Computed values

According to HISS, Sr2Pd2Mn2SiGe3 (C2) has a DOS near E<sub>F</sub> (about ±0.4 eV) of 0.310 states/eV per atom, a near-E<sub>F</sub> spin polarization of 16.12 % and a maximum site-projected spin moment of 4.422 μ_B.
According to HSE06 hybrid DFT, monoclinic Nb<sub>3</sub>ZrTa<sub>8</sub> (#12) has a DOS near E<sub>F</sub> (about ±0.4 eV) of 1.138 states/eV per atom and a mixing enthalpy with respect to I4/mmm Ta<sub>2</sub>Nb and I4/mmm Ta<sub>2</sub>Zr of 23.18 meV per atom.
At the HSE12 level, Pb<sub>Sb</sub> in a sheet of GeSbTe<sub>3</sub> (1 out of 8) shows a DOS near E<sub>F</sub> (about ±0.4 eV) of 0.406 states/eV per atom.
At the HSE06 hybrid DFT level, monoclinic GaInAg<sub>2</sub>Au<sub>8</sub> (#12) (ordered, space group C2/m) shows a DOS near E<sub>F</sub> (about ±0.4 eV) of 0.247 states/eV per atom.
At the DFT (PBEsol) level, Sn<sub>Ga</sub> (next to 8 Ga and 4 Hf) in monoclinic Ga<sub>5</sub>HfMg<sub>2</sub> (#12) (1 out of 20) shows a DOS near E<sub>F</sub> (about ±0.4 eV) of 0.389 states/eV per atom.
At the DFT (PBEsol) level, rhombohedral Ga<sub>2</sub>Co<sub>4</sub>MnV (#166) shows a DOS near E<sub>F</sub> (about ±0.4 eV) of 0.693 states/eV per atom, a near-E<sub>F</sub> spin polarization of 33.43 % and a maximum site-projected spin moment of 2.837 μ_B.
At the DFT (PBEsol) level, Zn<sub>Fe</sub> in rhombohedral Rh<sub>4</sub>FeSi<sub>2</sub> (#166) (1 out of 4) shows a DOS near E<sub>F</sub> (about ±0.4 eV) of 0.486 states/eV per atom, a near-E<sub>F</sub> spin polarization of -27.76 %, a total magnetic moment per cell of 12.04 μ_B and a maximum site-projected spin moment of 3.068 μ_B.
At the r2SCAN meta-GGA level, monoclinic Zn<sub>10</sub>PtPd (#12) shows a DOS near E<sub>F</sub> (about ±0.4 eV) of 0.233 states/eV per atom, a highest Γ-point phonon frequency of the simulation cell of 213.3 cm-1 and a mixing enthalpy with respect to Cmmm PdZn<sub>5</sub> and Cmmm PtZn<sub>5</sub> of -0.027 meV per atom.
According to HSE06 hybrid DFT, monoclinic NbCa<sub>5</sub>O<sub>6</sub> (#12) (uniaxial ε_[100] = +2.4%, ε<sub>⊥</sub> = 0) (remark: doubtful: the cells may be in different spin or electronic states, so their differences needn't come from the stated change) has a DOS near E<sub>F</sub> (about ±0.4 eV) of 0.276 states/eV per atom, a strain energy per atom of 21.84 meV per atom and a uniaxial stress (tension positive) of 4.133 GPa.
At the rVV10 level, Sb<sub>Te</sub> in hexagonal WTaS<sub>2</sub>Te<sub>2</sub> (#187) (1 out of 8) shows a DOS near E<sub>F</sub> (about ±0.4 eV) of 0.565 states/eV per atom.
At the vdW-DF-C09 level, Pt substituting for Cu in Sc3Cu3SiGe2 (P31m) (1 in 9) shows a DOS near E<sub>F</sub> (about ±0.4 eV) of 0.306 states/eV per atom.
According to MGGAC, tetragonal Fe<sub>4</sub>ZrP<sub>2</sub> (#136) has a DOS near E<sub>F</sub> (about ±0.4 eV) of 0.651 states/eV per atom, a near-E<sub>F</sub> spin polarization of -30.39 % and a maximum site-projected spin moment of 2.259 μ_B.